AMSET without the carriers' screening of phonons (r2SCAN's bands fitted to HSE06's, with spin-orbit coupling) run on tetragonal AgGa2AsSe2 (space group I-4m2, tetragonal) finished: μn at 300 K from AMSET = 1173 cm2/V·s, maximum n-type power factor at 300 K (AMSET) = 5.1 μW/(cm K²), n-type Seebeck coefficient S (10¹⁹ cm⁻³, 300 K, AMSET) = -75 μV/K, maximum figure of merit zT under electron doping at 300 K using an assumed lattice thermal conductivity = 0.14, AMSET electron mobility along the second-best axis at 300 K = 1314 cm2/V·s, Fröhlich scattering rate for electrons in the pristine material at 300 K = 14.3 per ps